Computed values

Calculations on trigonal YAl2Ge2 (space group P-3m1) with r2SCAN yield an electric field gradient Vzz at Y of -0.82 ×10²¹ V/m², an Y-site field-gradient asymmetry parameter of 0.00, an electric field gradient Vzz at Al of -0.25 ×10²¹ V/m², an Al-site field-gradient asymmetry parameter of 0.00, an Al quadrupolar coupling magnitude of 0.870 MHz and a highest-frequency Al NQR line of 0.261 MHz.

Calculations on negative charge carriers (e⁻) in tetragonal Rh2TeO6 (space group P4_2/mnm) with r2SCAN with spin–orbit coupling (remark: The undoped crystal's own electrons and holes change the coefficient by 10 μV/K or more up to 10²⁰ per cm³ at 300 K, up to 10²⁰ at 600 K and up to 10²¹ at 900 K, and the second set's often at heavier doping and lower temperature too. Those values hang on the gap, and on giving electrons and holes the same relaxation time. r2SCAN usually makes a gap too narrow. HSE06 gives these bands a gap of 1.50 eV) yield a Seebeck coefficient (1e+18 cm⁻³ doping, 900 K) of -142 uV/K, a Seebeck coefficient (1e+19 cm⁻³ doping, 900 K) of -143 uV/K, a Seebeck coefficient (1e+20 cm⁻³ doping, 900 K) of -146 uV/K and a Seebeck coefficient (1e+21 cm⁻³ doping, 900 K) of -129 uV/K.

With r2SCAN shifted to the HSE06 gap, we obtain for rhombohedral Na6OsO6 (space group R-3) a long-wavelength index of refraction of 2.32, an electronic dielectric constant of 5.38, an optical birefringence (λ → ∞) of 0.558, a 589 nm birefringence of 1.965 and an optical absorption edge at 1 μm⁻¹ (direct transitions only) of 1.50 eV.

Calculations on trigonal ZnNi2Se3 (space group P-3m1) with r2SCAN yield a Re εr at 633 nm wavelength of 1.1 and an imaginary part of the relative permittivity at 633 nm of 24.

With r2SCAN, we obtain for Sr2ZnUS5 (space group Cmc21) a cell volume per atom of 24.2 A^3/atom.

Calculations on orthorhombic BaPdSn2 (space group Pnma) with PBEsol yield a DOS near EF (about ±0.4 eV) of 0.435 states/eV per atom.

With r2SCAN, we obtain for monoclinic K4Hf3Ti9N16 (space group Pm) a net magnetization of 0.00 μ_B/atom.

Calculations on NaBeCrSe3 (space group Cmcm) with HSE06 yield a theoretical energy gap of 1.64 eV.